## Ag3Al (#139)
r²SCAN results
volume of the conventional unit cell: 133.1 Å³
number of formula units Z: 2

## TiO2 (#137)
GGA-PBEsol results
volume of the conventional unit cell (6 atoms): 58.04 Å³

## Li3NbO3 (Pnma)
r²SCAN results
volume of the conventional unit cell: 263.2 Å³
number of atoms in the cell: 28

## GaAlAsSb (#156)
rVV10 results
volume of the conventional unit cell: 110.2 Å³
number of formula units Z: 1
volume per atom: 27.54 Å³

## CoCuAl (#216)
GGA-PBE results
volume of the conventional unit cell (Z = 4): 170.7 Å³

## wurtzite CdTe
DFT-LDA results
volume of the conventional unit cell (Z = 2): 132.8 Å³

## NaGeP (P63mc)
r²SCAN+rVV10 results
volume of the conventional unit cell (6 atoms): 127.8 Å³

## KPb7Ti15TcO40 (#8)
r²SCANh results
volume of the conventional unit cell (Z = 2): 1763 Å³
volume per atom: 13.77 Å³

## Fe2CuAl (I4/mmm)
GGA-PBE results
volume of the conventional unit cell: 97.84 Å³
number of formula units Z: 2

## MgTeF6 (R-3)
r²SCAN results
volume of the conventional unit cell (hexagonal axes): 343.4 Å³
number of formula units Z: 3

## V5Sn (#65)
r²SCAN results
volume of the conventional unit cell (12 atoms): 173.4 Å³

## Ta2Te2Se (#6)
GGA-PBEsol results
remark: doubtful: the cell's symmetry or starting geometry may have kept it from a lower structure
volume of the conventional unit cell (Z = 2): 244.0 Å³
volume per atom: 24.40 Å³

## InNbO4 (P2/c)
GGA-PBEsol results
volume of the conventional unit cell (Z = 2): 144.7 Å³

## Mg2NF (#166)
r²SCAN results
volume of the conventional unit cell (hexagonal axes): 131.8 Å³
number of atoms in the cell: 12
volume per atom: 10.99 Å³

## TiNb11 (#65)
r²SCAN results
volume of the conventional unit cell: 430.6 Å³
number of atoms in the cell: 24
volume per atom: 17.94 Å³

## CdHgSe2 (#156)
r²SCAN results
volume of the conventional unit cell: 117.3 Å³
number of formula units Z: 1

## ordered Si0.875Ge0.125 (#215)
GGA-PBEsol results
volume of the conventional unit cell: 163.5 Å³
number of atoms in the cell: 8

## La3ScSb2 (Immm)
r²SCAN+rVV10 results
volume of the conventional unit cell (Z = 2): 369.8 Å³

## HfTi2Ge (#63)
r²SCAN results
volume of the conventional unit cell (16 atoms): 283.0 Å³

## NbRu2Pt (#12)
r²SCAN+SOC results
volume of the conventional unit cell: 118.0 Å³
number of formula units Z: 2

## In2Ti2O7 (#227)
r²SCAN results
volume of the conventional unit cell (88 atoms): 983.8 Å³

## HgPb2Sn (#8)
GGA-PBEsol results
volume of the conventional unit cell (8 atoms): 219.9 Å³
volume per atom: 27.48 Å³

## Ni2RhS4 (#74)
r²SCAN results
volume of the conventional unit cell: 434.8 Å³
number of formula units Z: 4

## δ3-MoN
revPBE+D3 results
volume of the conventional unit cell (16 atoms): 156.3 Å³
volume per atom: 9.770 Å³

## ZnSiO3 (R32)
SevenNet-0 (machine-learned potential) results
volume of the conventional unit cell (hexagonal axes): 274.7 Å³
number of atoms in the cell: 30

## Ba2Pd4AuSb3 (#115)
optPBE-vdW results
volume of the conventional unit cell: 247.3 Å³
number of atoms in the cell: 10

## In3P2As (#119)
GGA-PBE results
volume of the conventional unit cell (12 atoms): 327.3 Å³

## orthorhombic PbBr2
HSE results
volume of the conventional unit cell (Z = 4): 388.6 Å³

## ScHfN2 (#227)
r²SCAN results
volume of the conventional unit cell (64 atoms): 733.4 Å³
volume per atom: 11.46 Å³

## Cs3TeH (Pm-3m)
HSE results
volume of the conventional unit cell: 208.2 Å³
number of atoms in the cell: 5
volume per atom: 41.65 Å³

## Sc2Se3 (#166)
r²SCAN+rVV10 results
volume of the conventional unit cell (hexagonal axes): 363.8 Å³
number of formula units Z: 3

## BaSrCaFeSe6 (#216)
mBEEF results
volume of the conventional unit cell (Z = 4): 1107 Å³